Simulation summary

r2SCAN+rVV10 run on amorphous In41Sn32Zn27 oxide (remark: a learned potential made the glass) finished: specific mass = 6.53 g cm⁻³
r2SCAN+rVV10 run on trigonal CuSnP (space group P-3m1) finished: volumetric mass density = 6.49 g cm⁻³, energy relative to competing phases = 71 meV per atom, atomisation energy per atom = 3.74 eV atom⁻¹, total DOS at the Fermi energy = 0.34 per eV per atom
DFT (PBEsol) run on orthorhombic HfTi2Co4Sn2Sb (space group Imm2) finished: volumetric mass density = 9.13 g cm⁻³, energy relative to competing phases = 62 meV per atom, total DOS at the Fermi energy = 0.51 per eV per atom
r2SCAN+rVV10 run on melt-quenched amorphous Ge0.27Si0.12As0.29Te0.32 (remark: a learned potential made the glass) finished: gravimetric density = 4.981 g cm⁻³, Young's modulus of elasticity = 31.7 GPa, mean coordination number = 3.08, average bond length = 2.554 Å, formation energy relative to the pure elements = 0.0696 eV atom⁻¹